{"compound": "La₈Ge₃Te₄S", "space_group": "R3̄m", "method": "r²SCAN+rVV10", "hyperbolic window width [eV]": 0.00, "average imaginary part of the interband relative permittivity (800–2500 nm)": 4.9}
{"compound": "La₃Pd₅Si", "space_group": "C2/m", "system": "Cu_Pd (12-fold site), 1 in every 20 substituted", "method": "DFT-r2SCAN", "energy of substitution [eV]": 1.13}